Simulation summary

Ti3Te3Se (C2/m), random solid solution
functional: r2SCAN+rVV10
average magnitude of the local Ti spin moment (atomic spheres): 0.79 μ_B

Co2Mn0.5Ta0.5Al (Fm-3m), random solid solution
functional: r2SCAN
average magnitude of the local Co spin moment (atomic spheres): 0.93 μ_B
average magnitude of the local Mn spin moment (atomic spheres): 3.23 μ_B
average magnitude of the local Ta spin moment (atomic spheres): 0.18 μ_B
average magnitude of the local Al spin moment (atomic spheres): 0.06 μ_B

MnCoSiGe (Ge fraction 0.5) (Pnma), random solid solution
functional: r2SCAN
average magnitude of the local Mn spin moment (atomic spheres): 3.44 μ_B
average magnitude of the local Co spin moment (atomic spheres): 0.80 μ_B
average magnitude of the local Ge spin moment (atomic spheres): 0.09 μ_B
average magnitude of the local Si spin moment (atomic spheres): 0.10 μ_B

Ni0.25Mg0.75O (Fm-3m), random solid solution
functional: r2SCAN+U
average magnitude of the local Ni spin moment (atomic spheres): 1.68 μ_B